At the GGA-PBEsol level, CaEuPdPtGe6 [#38] shows a formation energy referenced to the Amm2 phases of Eu2PdPtGe6 and Ca2PdPtGe6 of -0.766 meV per atom, an isotropic Poisson ratio (VRH) of 0.356, a polycrystalline longitudinal sound velocity of 4.052 km/s, a speed of sound (shear waves, polycrystal) of 1.915 km/s and an elastic-constant Debye temperature T_D of 238.0 K.